Calculated properties

crystal  space group  method  result
CsRbLi4Cl6  C2/m  OFR2  volume of the unit cell (Z = 2) 548.4 Å³
antiperovskite Ti3TlC  -  PET-OMat-S (machine-learned potential)  volume of the unit cell 77.19 Å³; number of atoms in the cell 5
RbK2Ag3Sb2  R-3m  HSE06 hybrid DFT  volume of the unit cell (hexagonal axes, Z = 3) 786.5 Å³
SrIr3B2  P6/mmm  r2SCAN+SOC  volume of the unit cell (Z = 1) 82.12 Å³
MgHf2Zr  P4/mmm  r2SCAN meta-GGA  volume of the unit cell (4 atoms) 90.12 Å³
Ni2PtB  Cmcm  r2SCAN meta-GGA  volume of the unit cell 167.0 Å³; number of atoms in the cell 16; volume per atom 10.44 Å³
KNaBaO2  P21/m  r2SCAN+rVV10  volume of the unit cell 186.6 Å³; number of atoms in the cell 10; volume per atom 18.66 Å³
AlGa2B6  R-3m  PET-MAD-S 1.6 (machine-learned potential)  volume of the unit cell (hexagonal axes, Z = 3) 247.7 Å³
Ir2PdCd3  Cmmm  MS0  volume of the unit cell 196.1 Å³; number of formula units Z 2; volume per atom 16.34 Å³
Ir8GeSi7  Cm  DFT (PBEsol)  volume of the unit cell (32 atoms) 455.2 Å³
PbSnS2  P4/mmm  SevenNet-0 (machine-learned potential)  volume of the unit cell 103.8 Å³; number of atoms in the cell 4; volume per atom 25.96 Å³
Magnéli phase tetravanadium heptoxide  -  optB86b-vdW  volume of the unit cell 220.0 Å³; number of formula units Z 2
CaPdAgSn2  C2  SevenNet-l3i5 (machine-learned potential)  volume of the unit cell (30 atoms) 735.0 Å³; volume per atom 24.50 Å³
SnZnTe2  P-6m2  PBE+D2  volume of the unit cell (Z = 2) 288.6 Å³
indium(I) chloride (InCl)  Cmcm  r2SCAN meta-GGA  volume of the unit cell 236.0 Å³; number of formula units Z 4
LuTiGe  P4/nmm  DFT (PBEsol)  volume of the unit cell (Z = 2) 116.0 Å³; volume per atom 19.33 Å³
KLaIn2Br6  R3  HISS+SOC  volume of the unit cell (hexagonal axes, 30 atoms) 1228 Å³
bcc gold  -  r2SCAN meta-GGA  volume of the unit cell (2 atoms) 35.20 Å³
TlPbI3  R-3  HSE06 hybrid DFT  volume of the unit cell (hexagonal axes, 30 atoms) 1444 Å³; volume per atom 48.14 Å³
double perovskite cesium sodium indium chloride  -  DFT (PBEsol)  volume of the unit cell 1156 Å³; number of atoms in the cell 40
Sc2Ru4BCSi2  Amm2  r2SCAN meta-GGA  volume of the unit cell (20 atoms) 265.4 Å³; volume per atom 13.27 Å³
K3Pu2VS6  C2/m  r2SCAN meta-GGA  volume of the unit cell (Z = 2) 599.3 Å³
K3RbGe2As4  Cm  DFT (PBEsol)  volume of the unit cell 618.9 Å³; number of formula units Z 2; volume per atom 30.94 Å³
SiGe2N4  P21/m  DFT-LDA  volume of the unit cell 158.5 Å³; number of atoms in the cell 14; volume per atom 11.32 Å³